First-principles data

lithium orthotantalate (Li3TaO4) (space group I-42m) / r2SCAN / unit-cell volume 181.3 Å³ / number of formula units Z 2 / volume per atom 11.33 Å³
GaAl3SbAs3 (space group R3m) / MACE-MPA-0+D3(BJ) (machine-learned potential) / conventional cell volume (hexagonal axes) 577.7 Å³ / number of atoms in the cell 24
HfSiC2 (space group R3m) / MACE-MPA-0 (machine-learned potential) / unit cell volume (hexagonal axes, Z = 3) 161.4 Å³ / volume per atom 13.45 Å³
NbMo (space group Cmmm) / PBEsol / unit cell volume (4 atoms) 65.12 Å³ / volume per atom 16.28 Å³
Mg2Cd2SSe3 (space group P3m1) / MACE-MPA-0 (machine-learned potential) / volume of the conventional unit cell 221.9 Å³ / number of formula units Z 1 / volume per atom 27.74 Å³
GaV (space group Cmcm) / HSE06 / unit cell volume (8 atoms) 111.2 Å³
aluminum metaborate (AlB3O6) (space group I2_12_12_1) / PBE / cell volume V 750.8 Å³ / number of formula units Z 4
GaCa2Si (space group Amm2) / PET-MAD-S 1.6 (machine-learned potential) / volume of the conventional unit cell 199.8 Å³ / number of formula units Z 2